Simulation summary

According to r²SCAN+rVV10, orthorhombic Cu2SnTe3(010) on top of cubic GaAs(100) has a shortest interatomic distance across the interface of 2.29 Å and an interface dipole potential step ΔV of -0.966 eV.

According to r²SCAN, Ba3Pd7Sn2 in R-3m, rhombohedral has a bare intraband plasma frequency ħω_p of 3.17 eV, an unscreened plasma energy (minimum over polarisation directions) of 2.55 eV, a lowest plasmon excitation energy of 9.77 eV, a solar absorptance αs (opaque) of 46 %, a VLT (10 nm film) of 29 % and a hyperbolic bandwidth of 0.00 eV.

At the HSE level, PtSiTi in Pnma, orthorhombic (spin polarization neglected) shows a calculated band-gap energy of 0.00 eV.

According to PET-OMat-S (machine-learned potential), Li2Na2O4Rh in C2/m, monoclinic has a volume of 11.4 Å3/atom.

According to GGA-PBEsol, Pd substituting for Ir in NbIr3 in Pm-3m (1 in 24) has a substitution energy E_sub of 0.51 eV.

According to r²SCAN, Pd4PtTa in C2/m, monoclinic has a first-neighbor distance r(Pd–Pd) of 2.74 Å, a NN Ta–Pd separation of 2.76 Å and a NN Ta–Pt separation of 2.77 Å.

At the r²SCAN+rVV10 level, BaIrSr2 in Cmcm, orthorhombic shows a bare intraband plasma frequency ħω_p of 2.48 eV, an unscreened plasma energy (minimum over polarisation directions) of 2.19 eV, a lowest plasmon excitation energy of 9.39 eV, a solar absorptance αs (opaque) of 52 %, a VLT (10 nm film) of 36 % and a hyperbolic bandwidth of 0.00 eV.

According to r²SCAN, the GaInMgTe4 (110) surface in I-4, tetragonal (remark: may be polar) has a surface energy γ of 0.45 J/m^2.

According to PBEsol+D3(BJ), ordered CsCaBr2.5Cl0.5 in Amm2, orthorhombic has an alloy formation enthalpy from the P4/mbm parent compounds CsCaCl3 and CsCaBr3 of -2.805 meV/atom.

At the r²SCAN level, the beryllium molybdate (301) surface in I-4, tetragonal shows a surface energy γ of 0.44 J/m^2.

According to r²SCAN, FrCrN2 in Fd-3m has a calculated band-gap energy of 0.00 eV.

At the r²SCAN level, Er3Ni6Si2 in Im-3m, cubic shows a volume of 14.7 Å3/atom.

At the r²SCAN level, BaSrGa3 in Cmcm shows a ρλ along the worst axis of 144 ×10⁻¹⁶ Ω m².

At the r²SCAN level, ordered Ba0.8Sr0.2HfO3 in R-3m, rhombohedral shows an electron effective mass mn* (density of states) of 1.3 m₀, an effective density of states in the conduction band at 300 K of 3.7e+19 cm⁻³, an energy of the next conduction band above the lowest one of 0.00 eV, a hole eff. mass of 2.2 m₀, a hole DOS effective mass of 6.3 m₀ and an effective density of states in the valence band at 300 K of 4e+20 cm⁻³.

At the r²SCAN+rVV10 level, FrNa2AsS4 in I-42m shows a CBM effective mass of 0.90 m₀.

At the r²SCAN level, CrCuHfS4 in Cm, monoclinic shows a Néel point of 37 K, a T_MFA of 98 K, a Curie–Weiss temperature of 41 K, a spin-wave bandwidth of 33 meV and a maximum magnon velocity of 4.6 km s⁻¹.

According to HSE, L12 TaRh3 in Pm-3m (+2.4% uniaxial strain along [001], other dimensions held) has a lowest q = 0 optical phonon frequency ν_opt (minus sign if imaginary) of 109.5 1/cm.

According to r²SCAN, magnesium scandium sulfide in Fd-3m, cubic has a theoretical density of 2.66 g/cm³, an energy above the lowest-energy combination of other phases of -14 meV/atom and a cohesive energy of 5.15 eV atom⁻¹.

At the HSE level, Ga2NSc6 in Fm-3m, cubic shows a VRH Poisson's ratio of 0.225, a longitudinal sound velocity vl (polycrystalline) of 6.262 km s⁻¹, a S-wave velocity of the polycrystalline material of 3.730 km s⁻¹ and a Debye temperature (elastic) of 461.7 K.

At the HSE level, CuO12Pu3Rb2 in P-1, triclinic shows a calculated minimum vertical gap between the valence and conduction bands of 2.48 eV.

According to B3LYP, Ti2GaN in P63/mmc has an elastic constant C33 of 290 GPa, an elastic constant C44 of 115 GPa and an elastic constant C66 of 122 GPa.

According to r²SCAN and r²SCAN+rVV10, CsGaS2-mC16 has a high-frequency dielectric constant of 3.66, a lattice contribution to the permittivity ε_latt of 3.52, an index of refraction of 1.91, a birefringence of 0.225, a sub-gap reflectivity R of 0.098 and an electronic polarizability of 13.5 Å³ per formula unit.

According to PBEsol+SOC, an iron substitutional on aluminum in L12 titanium trialuminide in Pm-3m, cubic (1-in-24 replacement) (remark: doubtful) has a net spin magnetisation per cell of 1.046 μB.

At the r²SCAN level, ErNaSe2 in R-3m, rhombohedral (absolute temperature 600 K) shows a 50% thermal conductivity accumulation frequency at 100 nm grain size of 66 1/cm and a 90% thermal conductivity accumulation frequency at 100 nm grain size of 138 1/cm.